Computed values

Formula, Space group, Method, Remark, Bulk over shear modulus, Longitudinal sound speed [km/s], Transverse sound speed [km/s], Mean sound speed [km/s], Debye temperature [K], Minimum lattice thermal conductivity [W/(m K)]
Mg2Rh4SnGe, P4/mmm, r²SCAN, "metallic, and in good metals electrons carry most of the heat", 2.94, 5.23, 2.53, 2.85, 346, 0.96
TaRh2, Pnma, r²SCAN, "metallic, and in good metals electrons carry most of the heat", 3.68, 4.95, 2.21, 2.50, 301, 0.85
Ta4V9, R-3m, r²SCAN, "metallic, and in good metals electrons carry most of the heat", 3.89, 5.10, 2.23, 2.52, 305, 0.88
Ca3Co2O7, Cmc21, r²SCAN+U, -, 2.28, 7.30, 3.84, 4.30, 578, 1.7